At the PBEsol level, the (100) surface of FeCoSn4 (I422) (9.5 Å film) shows a density of electronic states g(E) within roughly 0.2 eV on either side of the Fermi level of 0.889 states/eV per atom, a near-EF spin polarization of -31.85 % and a largest local spin magnetic moment μ_spin of 1.908 Bohr magnetons.
At the r2SCAN level, Au2Cu (Cmcm, #63) (+1% equibiaxial strain in (001)) shows a density of electronic states g(E) within roughly 0.2 eV on either side of the Fermi level of 0.268 states/eV per atom, an elastic strain energy of 1.129 meV/atom and a half-trace of the in-plane stress tensor (compression negative) of 1.199 GPa.
According to PBEsol, Al2Cd2Y (I4/mmm, #139) has a density of electronic states g(E) within roughly 0.2 eV on either side of the Fermi level of 0.243 states/eV per atom.
According to vdW-DF-cx, Lu2MgOY (P4/mmm, #123) has a density of electronic states g(E) within roughly 0.2 eV on either side of the Fermi level of 0.552 states/eV per atom.